First-principles data

Task: estimate the DFT (r2SCAN) result for trigonal BiKO₆Te (P312, #149).
Answer: field gradient Vzz (K) -1.54 ×10²¹ V/m², field gradient's asymmetry (K) 0.00, quadrupole coupling size (K) 2.25 MHz, highest NQR line (K) 1.12 MHz, field gradient Vzz (Bi) 16.8 ×10²¹ V/m² and field gradient's asymmetry (Bi) 0.00

Task: estimate the DFT (r2SCAN) result for tetragonal IrNb₂Rh (P4/mmm, #123).
Answer: field gradient Vzz (Nb) 1.99 ×10²¹ V/m², quadrupole coupling size (Nb) 15.4 MHz, highest NQR line (Nb) 2.56 MHz, field gradient Vzz (Rh) 4.14 ×10²¹ V/m² and field gradient's asymmetry (Rh) 0.00